First-principles data

compound	space group	case	method	thermopower at 300 K for a doping level of 1e+18 cm⁻³ [μV K⁻¹]	thermopower at 300 K for a doping level of 1e+19 cm⁻³ [μV K⁻¹]	thermopower at 300 K for a doping level of 1e+20 cm⁻³ [μV K⁻¹]	thermopower at 300 K for a doping level of 1e+21 cm⁻³ [μV K⁻¹]
plumboselite (Pb3O2(SeO3))	Cmc21	electrons	r2SCAN+SOC	-436	-248	-125	-69